Simulation summary

formula, space group, functional, remark, result
YTi3O6, No. 146, GGA-PBEsol, doubtful: the smearing may have much effect on the result, total magnetic moment per formula unit 0.00 μB
NaRhH3, No. 194, r²SCAN, -, total spin moment 0.00 μB/formula unit
Ta63WN64, Fmmm, r²SCAN, the magnetic order is undecided, total spin moment 1.31 μB/formula unit
TiV47Ga15BC16, No. 6, r²SCAN, -, total spin moment 0.00 μB/formula unit